Calculated properties

Task: estimate the r²SCAN result for the (001) face of Cu1 In2 P1 S2 in I-4m2, #119 (outermost layer a half-occupied layer of Cu, subsurface S, from the bulk band edges).
Answer: surface electron affinity χ 4.85 eV